formula; space group; functional; volume-normalised absorption cross-section of a small spherical particle in water over 400–700 nm [μm²/μm³]; volume-normalised absorption cross-section of a small spherical particle in water over 700–1350 nm [μm²/μm³]
WCoP; P-62m; DFT-r2SCAN; 11; 3.6